Computed values

Zr3S in Cmcm, (010) facet, film thickness 15.0 Å by r²SCAN -> density of states within about 0.2 eV of the Fermi energy 0.911 states/eV per atom
Ba3PbCl8 in I4/mmm by r2SCAN shifted to the HSE06 gap + SOC -> direct absorption edge (α = 1 μm⁻¹) 4.88 eV, calculated onset energy in excess of the band gap E_g 0.24 eV, direct absorption edge (α = 10 μm⁻¹) 4.88 eV, α_dir(589 nm) 0.00 per μm, maximum theoretical PV efficiency for a 0.5-micrometer-thick absorber (direct absorption only) 0.0 %
c-BN, V_B–H_i center by r²SCAN -> pair binding energy for (V_B–H_i)^• formed from V_B^× + H_i^• (isolated defects minus complex) 3.61 eV, pair binding energy for (V_B–H_i)^× formed from V_B′ + H_i^• (isolated defects minus complex) 5.42 eV, pair binding energy for (V_B–H_i)′ formed from V_B′′ + H_i^• (isolated defects minus complex) 6.35 eV
diamond cubic Si in Fd-3m, electrons by r2SCAN + SOC (remark: The undoped crystal's own electrons and holes change the coefficient by 10 μV/K or more up to 10¹⁹ per cm³ at 900 K, and the second set's often at heavier doping and lower temperature too. Those values hang on the gap, and on giving electrons and holes the same relaxation time. r2SCAN usually makes a gap too narrow. HSE06 gives these bands a gap of 1.13 eV) -> (S²σ/τ)_max at T = 600 K subject to abs(S) ≥ 100 μV/K 59 ×10¹⁰ W/(m K² s)